[an independent-particle absorption spectrum (r²SCAN, shifted to HSE06's gap)] barium silver oxide (BaAg6O4) (space group Pnna): theoretical maximum solar cell efficiency for a film 50 nm thick = 5.2 %, calculated blueshift of the optical absorption onset from the electronic band gap = 0.34 eV